Computed values

Formula & Space group & Theory & R2SCAN gap with the coupling [eV] \\
\hline
Y6O5F8 & C222 & r2SCAN + spin-orbit coupling & 5.53 \\
SnNS & P21/c & r2SCAN + spin-orbit coupling & 1.61 \\
Ca3BrCl5 & Cmmm & r2SCAN + spin-orbit coupling & 5.52 \\
Na2WO2F4 & Pbcn & r2SCAN + spin-orbit coupling & 4.51 \\